First-principles data

When monoclinic CoHfF6 (cobalt hafnium fluoride) (C2/m) is calculated with r2SCAN+U+rVV10 shifted to the HSE06 gap, the refractive index at 589 nm (along b) is 1.51, the refractive index at 589 nm (at 37° from c) is 1.55 and the refractive index at 589 nm (at 50° from a) is 1.58.